DFT results

According to r²SCAN, GdCd$_{2}$ in No. 191 has a conventional cell volume of 73.86 Å³ and a number of atoms in the cell of 3. At the optB88-vdW level, Al$_{2}$B$_{2}$N$_{3}$Sb in No. 187 shows a conventional cell volume (8 atoms) of 115.3 Å³ and a volume per atom of 14.41 Å³. According to r²SCAN+U, K$_{3}$Mn$_{2}$O$_{8}$ in No. 166 has a conventional cell volume (hexagonal axes) of 600.6 Å³, a number of atoms in the cell of 39 and a volume per atom of 15.40 Å³. According to r²SCAN+rVV10, C14H10CdN6S2 in P-1 has a conventional cell volume of 377.5 Å³ and a number of atoms in the cell of 33. At the EAM (force field) level, Ta$_{2}$Co$_{3}$Cu$_{3}$ in No. 8 shows a conventional cell volume of 198.4 Å³ and a number of atoms in the cell of 16. At the GGA-PBE level, BaSr2Hf2O7 in I4/mmm shows a conventional cell volume (Z = 2) of 367.9 Å³ and a volume per atom of 15.33 Å³. According to r²SCAN+rVV10, Cs$_{6}$MgS$_{4}$ in No. 186 has a conventional cell volume (22 atoms) of 814.2 Å³. At the PET-MAD-S 1.6 (machine-learned potential) level, V$_{2}$MoRuN$_{2}$ in No. 5 shows a conventional cell volume (Z = 2) of 131.8 Å³ and a volume per atom of 10.98 Å³. At the GGA-PBEsol level, MgPd2Cu in P4/mmm shows a conventional cell volume of 55.95 Å³ and a number of formula units Z of 1. At the MEAM (force field) level, MnCoNi$_{2}$ in No. 47 shows a conventional cell volume (Z = 1) of 45.27 Å³. At the r²SCAN+U+rVV10 level, copper germanate (CuGeO$_{3}$) in No. 10 shows a conventional cell volume (20 atoms) of 251.8 Å³ and a volume per atom of 12.59 Å³. At the r²SCAN level, BaTi5Al3 in P4/mmm shows a conventional cell volume of 190.9 Å³ and a number of formula units Z of 1.